TaNbI6Br2 (space group C2) | HSE06+D3 | unit cell volume: 720.8 Å³ | number of formula units Z: 2 | volume per atom: 36.04 Å³
tetragonal YBiV₂O₈ (space group I-4m2, no. 119) | PBEsol | unit cell volume: 328.5 Å³ | number of formula units Z: 2 | volume per atom: 13.69 Å³
tetragonal Na3SbS4 (space group P-421c) | PBEsol | unit cell volume (Z = 2): 362.3 Å³
rhombohedral Fe₂CoPd₃Ni₂ (space group R3m, no. 160) | PBEsol | unit cell volume (hexagonal axes): 298.4 Å³ | number of atoms in the cell: 24 | volume per atom: 12.43 Å³
hexagonal Ga₂SeS (space group P-6m2, no. 187) | MACE-MPA-0+D3(BJ) (machine-learned potential) | unit cell volume: 188.2 Å³ | number of formula units Z: 2
tetragonal Ir₂HgGa (space group P4/mmm, no. 123) | PET-OMAD-S (machine-learned potential) | unit cell volume (4 atoms): 60.75 Å³ | volume per atom: 15.19 Å³
Ba2SrCaC4O12 (space group Pm) | MACE-MPA-0+D3(BJ) (machine-learned potential) | unit cell volume: 283.5 Å³ | number of formula units Z: 1
HfWSe2Te2 (space group P-6m2) | rVV10 | unit cell volume: 153.9 Å³ | number of formula units Z: 1 | volume per atom: 25.64 Å³
Al3BAs4 (space group Cm) | PBEsol | unit cell volume: 326.9 Å³ | number of formula units Z: 2
monoclinic Cu₃Mg₂SbO₆ (space group C2/m, no. 12) | r2SCAN | unit cell volume: 284.2 Å³ | number of formula units Z: 2 | volume per atom: 11.84 Å³
tetragonal PbBrF (lead fluorobromide) (space group P4/nmm, no. 129) | PBEsol | unit cell volume: 129.9 Å³ | number of atoms in the cell: 6
Ni2As (space group P-62m) | r2SCAN | unit cell volume (9 atoms): 110.2 Å³ | volume per atom: 12.24 Å³